r2SCAN+U gives Sn2Fe3Ni3Li4O16 (#8) a number of 5p electrons per tin atom in filled states of 0.9, an occupied Sn 5p band centre relative to the VBM of -4.71 eV, a number of 2p electrons per oxygen atom in filled states of 5.1 and an occupied O 2p band centre relative to the VBM of -3.33 eV.

r2SCAN+U gives SrLaCrSnO6 (Pc) a number of 5d electrons per lanthanum atom in filled states of 1.2, an occupied La 5d band centre relative to the VBM of -3.31 eV, a number of 4f electrons per lanthanum atom in filled states of 0.2, an occupied La 4f band centre relative to the VBM of -2.48 eV, a number of 3d electrons per chromium atom in filled states of 4.1 and an occupied Cr 3d band centre relative to the VBM of -2.21 eV.

r2SCAN+U gives MoTiSr2O6 (#47) a number of 3d electrons per titanium atom in filled states of 2.0, a DOS-weighted average of E − EF over occupied Ti 3d states of -5.20 eV, a number of 4d electrons per molybdenum atom in filled states of 3.8, a DOS-weighted average of E − EF over occupied Mo 4d states of -4.60 eV, a number of 2p electrons per oxygen atom in filled states of 5.1 and a DOS-weighted average of E − EF over occupied O 2p states of -4.43 eV.

r2SCAN+rVV10 gives ZrAg2Te3 (#11) a number of 4d electrons per silver atom in filled states of 9.8, an occupied Ag 4d band centre relative to the VBM of -4.99 eV, a number of 4d electrons per zirconium atom in filled states of 3.0, an occupied Zr 4d band centre relative to the VBM of -2.81 eV, a number of 5s electrons per tellurium atom in filled states of 1.8 and an occupied Te 5s band centre relative to the VBM of -11.39 eV.

r²SCAN predicts that ReSrO4Cl (#12) has a number of 5d electrons per rhenium atom in filled states of 3.8, an occupied Re 5d band centre relative to the VBM of -5.89 eV, a number of 2p electrons per oxygen atom in filled states of 4.7, an occupied O 2p band centre relative to the VBM of -3.74 eV, a number of 3p electrons per chlorine atom in filled states of 5.8 and an occupied Cl 3p band centre relative to the VBM of -0.67 eV.

r²SCAN predicts that CuZnCr4Se8 (F-43m) has a number of 3d electrons per copper atom in filled states of 9.7, a DOS-weighted average of E − EF over occupied Cu 3d states of -2.02 eV, a number of 3d electrons per zinc atom in filled states of 10, a DOS-weighted average of E − EF over occupied Zn 3d states of -7.08 eV, a number of 3d electrons per chromium atom in filled states of 4.7 and a DOS-weighted average of E − EF over occupied Cr 3d states of -2.13 eV.

r2SCAN+U predicts that Mn8La7BaO24 (#221) has a number of 3d electrons per manganese atom in filled states of 4.9, a DOS-weighted average of E − EF over occupied Mn 3d states of -4.69 eV, a number of 2p electrons per oxygen atom in filled states of 5.0 and a DOS-weighted average of E − EF over occupied O 2p states of -4.44 eV.

r2SCAN+rVV10 predicts that BeLa2Sb4 (#115) has a number of 5p electrons per antimony atom in filled states of 3.4 and a DOS-weighted average of E − EF over occupied Sb 5p states of -2.47 eV.